r2SCAN+U+rVV10 run on monoclinic sodium lithium vanadium bromide NaLiVBr6 (C2) finished: unit-cell volume = 475.4 Å³, number of formula units Z = 2
r2SCAN+rVV10 run on full-Heusler ScPd2Sn finished: unit-cell volume (16 atoms) = 276.2 Å³
PET-OMAD-S (machine-learned potential) run on Pb3Sn2Se2Te3 (R3m) finished: volume of the unit cell (hexagonal axes) = 913.2 Å³, number of atoms in the cell = 30
r2SCAN run on rhombohedral bismuth indate (R3c) finished: conventional cell volume (hexagonal axes, 30 atoms) = 435.0 Å³, volume per atom = 14.50 Å³
PBEsol run on tetragonal chromium phosphide Cr3P (I-42m) finished: unit cell volume = 355.6 Å³, number of atoms in the cell = 32
PBEsol run on tetragonal plutonium iridium silicide PuIr2Si2 (P4/nmm) (remark: not the ground state) finished: unit cell volume = 164.5 Å³, number of atoms in the cell = 10
r2SCAN+rVV10 run on hexagonal YRh2Zn3 intermetallic (P6/mmm) finished: unit cell volume (6 atoms) = 97.80 Å³
r2SCAN run on orthorhombic Hg4Se3S (Amm2) finished: unit-cell volume (16 atoms) = 482.3 Å³
r2SCAN+D3 run on trigonal barium niobium oxide Ba5Nb4O15 (P-3m1) finished: cell volume (Z = 1) = 342.0 Å³
r2SCAN run on rhombohedral Hf3Tl intermetallic (R3m) finished: cell volume V (hexagonal axes, Z = 3) = 272.6 Å³
PBEsol run on hexagonal NbZr2 intermetallic (P6/mmm) finished: volume of the unit cell (Z = 1) = 60.79 Å³, volume per atom = 20.26 Å³
PBEsol run on trigonal Al4NP2Sb (P3m1) finished: cell volume (8 atoms) = 156.6 Å³
r2SCAN run on hexagonal scandium zinc nitride Sc2ZnN (P6_3/mmc) finished: volume of the unit cell (Z = 2) = 126.1 Å³
r2SCAN+D3(BJ) run on CeOTe (F-43m) finished: unit cell volume = 298.6 Å³, number of atoms in the cell = 12
r2SCAN run on rock-salt hafnium nitride (Fm-3m) (remark: doubtful: two programs disagree under PBEsol) finished: volume of the conventional unit cell = 91.81 Å³, number of atoms in the cell = 8, volume per atom = 11.48 Å³
PET-OMat-S (machine-learned potential) run on trigonal PbSiGe2 (P3m1) finished: unit-cell volume (4 atoms) = 109.0 Å³
r2SCAN run on Co2Ga3 (P-3m1) finished: unit-cell volume (5 atoms) = 67.35 Å³
r2SCAN run on trigonal europium aluminum germanide EuAl2Ge2 (P-3m1) finished: unit cell volume = 110.7 Å³, number of formula units Z = 1, volume per atom = 22.14 Å³
PET-OMat-S (machine-learned potential) run on cubic rubidium niobium fluoride RbNbF3 (Pm-3m) finished: unit cell volume = 89.48 Å³, number of formula units Z = 1, volume per atom = 17.90 Å³
r2SCAN run on monoclinic K2AuIBr4 (C2/m) finished: volume of the unit cell = 565.9 Å³, number of formula units Z = 2, volume per atom = 35.37 Å³
LDA run on CaPbCl4 (P4/mmm) finished: cell volume V = 148.6 Å³, number of formula units Z = 1
r2SCAN run on orthorhombic scandium osmium boride ScOs3B4 (Cmcm) finished: unit cell volume (32 atoms) = 341.4 Å³, volume per atom = 10.67 Å³
SevenNet-l3i5 (machine-learned potential) run on trigonal Sn4GeSiO8 (P3m1) finished: unit cell volume = 236.0 Å³, number of formula units Z = 1
SevenNet-l3i5 (machine-learned potential) run on monoclinic Sr3Si2As4 (C2/c) finished: conventional cell volume (36 atoms) = 993.1 Å³